1. AlPt3Sr3 (Cmcm): r²SCAN colour parameter L* 73, redness (a*) 4, b* coordinate in CIELAB colour space 9, metric chroma C*_ab 10
2. BaTi4O9 (Pmmn), (012) surface, ending in O over Ba (out of BaTi2O), TiO3, Ti, O, O, O, O, Ti2O (out of BaTi2O) and O, from the bulk band edges: HSE E_vac − E_CBM 2.86 eV